At the r2SCAN+rVV10 level, Cs2P2S6 (space group Immm) shows an average electron effective mass of 1.30 mₑ.

According to r²SCAN, La5O10Se2Br3 (space group C2/m, monoclinic) has a mh at 8° to [100] of 4.5 mₑ, a mh* (∥ b) of 5.1 mₑ and a m* of holes at 8° from the normal to (001) of 18 mₑ.

According to r²SCAN, GaZn2Ca3 (space group P4/mmm, tetragonal) has a K0 of 39 GPa.

At the r2SCAN+rVV10 level, AlGaMnSe4 (space group I-4, tetragonal) shows an atomic volume of 24.6 A^3/atom.

At the GGA-PBEsol level, RhNiV2 (space group Cmcm, orthorhombic) (+2% uniaxial strain along [100]) shows a density of states within about 0.2 eV of the Fermi energy of 1.103 states/eV per atom, a strain energy per atom of 1.912 meV atom⁻¹ and a uniaxial stress σ (positive in tension) of 2.628 GPa.

According to r²SCAN, P(Al) in O62.5Al25Hf12.5 glass (mean over sites) (remark: the same calculation in HSE06 failed its lab check; a learned potential made the glass) has a (+2/+1) level relative to the valence band maximum of 3.56 eV, a (+1/0) level relative to the valence band maximum of 1.77 eV, an acceptor ionization energy (0/-1) of 4.16 eV and a (+2/0) level relative to the valence band maximum of 2.66 eV.

According to r2SCAN+rVV10, CuHPO3·2H2O (space group P21/c) has an average electron effective mass of 22.00 mₑ.

At the r2SCAN+U level, Ca2Mn(PO4)2·2H2O (space group P-1, triclinic) shows an rms displacement of H along the a axis at 298 K of 0.149 Å, an rms displacement of H along the b axis at 298 K of 0.163 Å, an rms thermal displacement of H atoms parallel to c at 298 K of 0.142 Å, an rms displacement of P along the a axis at 298 K of 0.069 Å, an rms displacement of P along the b axis at 298 K of 0.076 Å and an rms thermal displacement of P atoms parallel to c at 298 K of 0.071 Å.

According to r²SCAN, NbTeO5 (space group P1, triclinic) has an energy offset between the first and second valence bands of 0.43 eV.

In experiments on VB (Cmcm), the formation enthalpy is -138.49 kJ/mol (298 K). According to r²SCAN, CrB-type VB has a formation enthalpy of -0.91 eV/atom.

According to M06-2X, ZrSeTe (space group I212121, orthorhombic) (-0.5% uniaxial strain along [010]) has a calculated band gap Eg of 3.75 eV.

According to r2SCAN+U+rVV10, MnTlCs2Cl6 (space group Fm-3m, cubic) has an abs(m_spin) on Mn (SOC) of 4.27 μB.

At the r2SCAN+U level, a random mixed crystal of YMn0.25Cr0.75O3 (space group Pnma, orthorhombic) shows a formation enthalpy of -3.17 eV/atom.

At the r2SCAN+rVV10 with HSE06 band edges level, wurtzite-stannite Cu2HgSiSe4(010) on an orthorhombic YF3(101) substrate shows a VBO (Cu2HgSiSe4 relative to YF3) of 5.25 eV and a CBO (Cu2HgSiSe4 relative to YF3) of -4.03 eV.

According to r2SCAN+rVV10 with HSE06 band edges, CdI2 on GeSe (remark: this method failed a lab check: barrier for holes) has a VBO (GeSe relative to CdI2) of 1.69 eV.

According to r²SCAN, PdAg3F8 (space group R-3m, rhombohedral) has a mean Ag spin magnetic moment including the spin polarization it induces of 0.26 μB.